r2SCAN predicts that LiSrScF$_6$ (P321) has a unit-cell volume of 378.3 Å³ and a number of atoms in the cell of 27.
r2SCAN gives InGaSe2 (I222) a unit-cell volume of 417.8 Å³ and a number of formula units Z of 4.
r2SCAN+rVV10 predicts that BiScGeTe4 (Cm) has a unit-cell volume (14 atoms) of 449.1 Å³.
MEAM (force field) gives MnCo$_2$ (P$\bar{3}$m1) a unit-cell volume (Z = 1) of 34.05 Å³ and a volume per atom of 11.35 Å³.
EAM (force field) gives Co$_4$Ag$_3$Al$_7$ (P3m1) (remark: doubtful: it relaxed to a cell whose proportions differ from the given one's by over 8%) a unit-cell volume (14 atoms) of 211.7 Å³.
r2SCAN+D4 gives ICl (P21/c) a unit-cell volume of 558.4 Å³ and a number of atoms in the cell of 16.
PBEsol predicts that HgZn$_3$S$_3$Se (Cm) has a unit-cell volume of 342.2 Å³ and a number of formula units Z of 2.
HSE06 gives Cd$_3$HgZn$_6$S$_{10}$ (Pm) a unit-cell volume (20 atoms) of 443.1 Å³.
MACE-MPA-0 (machine-learned potential) predicts that GeLuScTiO$_6$ (R3) has a unit-cell volume (hexagonal axes, Z = 3) of 381.9 Å³ and a volume per atom of 12.73 Å³.
SevenNet-l3i5+D3(BJ) (machine-learned potential) predicts that rock salt calcium selenide has a unit-cell volume of 203.3 Å³ and a number of formula units Z of 4.
PBEsol gives Ta$_2$VN$_3$ (P$\bar{6}$) a unit-cell volume (Z = 1) of 62.94 Å³.
PET-OMat-S (machine-learned potential) gives ZnNiIn4O8 (F-43m, No. 216) a unit-cell volume (Z = 4) of 741.6 Å³ and a volume per atom of 13.24 Å³.